DFT results

| Compound | Symmetry | Theory | Bulk modulus K [GPa] |
|---|---|---|---|
| PdAuGaSb | No. 156 | GGA-PBEsol | 112 |